DFT results

According to DFT (r2SCAN), tetragonal Pd<sub>3</sub>CaGe [P4mm] has a conventional cell volume of 92.74 Å³, a number of formula units Z of 1 and a volume per atom of 18.55 Å³.